rev-vdW-DF2 gives PtTe2 (P21/c) a volume of the unit cell (Z = 2) of 151.2 Å³. AM05 gives hexagonal ruthenium monoboride (P6̄m2, hexagonal) a volume of the unit cell of 19.71 Å³ and a number of atoms in the cell of 2. GGA-PBEsol predicts that orthorhombic V₃Ru (Cmcm, orthorhombic) has a volume of the unit cell (16 atoms) of 206.6 Å³. LDA gives rhombohedral potassium lanthanum sulfide (R3̄m, rhombohedral) a volume of the unit cell (hexagonal axes) of 324.6 Å³, a number of formula units Z of 3 and a volume per atom of 27.05 Å³. r²SCAN+rVV10 predicts that orthorhombic HgCd₂Se₂S (Cmc2₁, orthorhombic) has a volume of the unit cell of 658.3 Å³, a number of formula units Z of 4 and a volume per atom of 27.43 Å³. PET-MAD-S 1.6 (machine-learned potential) gives Mg2LiGaS4 (I-42m) a volume of the unit cell of 343.5 Å³, a number of atoms in the cell of 16 and a volume per atom of 21.47 Å³. SevenNet-l3i5 (machine-learned potential) gives K2ReF4Cl2 (P4/mmm) a volume of the unit cell of 193.3 Å³ and a number of formula units Z of 1. PET-OMat-S (machine-learned potential) predicts that rock-salt sodium iodide has a volume of the unit cell of 279.5 Å³ and a number of atoms in the cell of 8. r²SCAN gives YPdAg2 (I4/mmm) a volume of the unit cell (8 atoms) of 151.0 Å³ and a volume per atom of 18.88 Å³. SevenNet-0 (machine-learned potential) predicts that cubic Ga₄Sb₃As (P4̄3m, cubic) has a volume of the unit cell of 227.2 Å³ and a number of formula units Z of 1. r²SCAN gives tetragonal Cs₄IrO₅ (I4, tetragonal) a volume of the unit cell of 463.4 Å³ and a number of atoms in the cell of 20. GGA-PBEsol gives tetragonal RuNi (P4/mmm, tetragonal) a volume of the unit cell (Z = 1) of 23.82 Å³ and a volume per atom of 11.91 Å³.